Computed values

compound  symmetry  theory  enthalpy of formation [eV atom⁻¹]
La2Cu2O5  C2/m  DFT (r2SCAN)  -2.42